Zr5MnRh4 [P4/mmm], on the lattice of Ti5MnRh4 / GGA-PBEsol / theoretical energy band gap 0.00 eV
GaAl3N3As [P3m1], -1.6% (0001) biaxial strain / GGA-PBEsol / V/N 12.8 Å^3/atom
CaFe2O4 [I41/amd] / r2SCAN+U / me* along c 6.0 m0
Pd5PbAs [P4/mmm] / PET-MAD-S 1.6 (machine-learned potential) / lowest optical phonon frequency at Γ (imaginary shown as negative) 76.65 cm^-1
cubic ZnTe(110) on an orthorhombic Gd3GaO6(110) substrate / r2SCAN+rVV10 / ideal work of separation 0.525 J m⁻² / shortest interfacial contact distance 1.98 Å / interface dipole Δ 1.45 eV
In3SnBr5 [P212121] / r2SCAN+rVV10 / main component Vzz of the EFG tensor at Sn -4.22 ×10²¹ V/m² / EFG asymmetry (Sn) 0.64
SrSbAsO6 [P312] / r²SCAN / max. phonon frequency 728 cm^-1 / highest Γ-point LO phonon wavenumber 728 cm^-1 / mean phonon frequency 398 cm^-1 / Debye characteristic temperature from the first moment of the phonon spectrum 763 K / width of the largest phonon bandgap 46 cm^-1 / zero-point energy (ZPE) 74.0 meV/atom
SrPd3Ga4 [P4/mmm] / r²SCAN / ε2 at 3 eV excluding the intraband (Drude) term 5.7 / ε2 at 5 eV excluding the intraband (Drude) term 6.0
Ba2PdHfO6 [Fm-3m], p-type conduction / r2SCAN + SOC (remark: The undoped crystal's own electrons and holes change the coefficient by 10 μV/K or more up to 10¹⁸ per cm³ at 900 K, and the second set's often at heavier doping and lower temperature too. Those values hang on the gap, and on giving electrons and holes the same relaxation time. r2SCAN usually makes a gap too narrow. HSE06 gives these bands a gap of 2.85 eV) / Seebeck coefficient at 900 K and a carrier concentration of 1e+18 cm⁻³ 707 μV/K / Seebeck coefficient at 900 K and a carrier concentration of 1e+19 cm⁻³ 679 μV/K / Seebeck coefficient at 900 K and a carrier concentration of 1e+20 cm⁻³ 482 μV/K / Seebeck coefficient at 900 K and a carrier concentration of 1e+21 cm⁻³ 285 μV/K
La6NiSn2 [Fm-3m], (111) surface, 5.9 Å film / GGA-PBEsol / near-Fermi-level density of states (DOS, window half-width ≈ 0.2 eV) 1.388 states/eV per atom
Ta4Ni3PtSi4 [P-43m] / mBEEF / near-Fermi-level density of states (DOS, window half-width ≈ 0.4 eV) 0.778 states/eV per atom / mixing enthalpy with respect to F-43m TaPtSi and F-43m TaNiSi -6.457 meV/atom
MnCr2TeO8 [Cmmm] / r2SCAN+U shifted to the HSE06 gap / theoretical absorption onset relative to the band gap 0.63 eV / E_onset (direct absorption, α = 10/μm) 3.47 eV / α at 589 nm (direct transitions only) 0.91 per μm / ideal solar cell efficiency for a 0.5 μm thick absorber with direct absorption only 13.9 %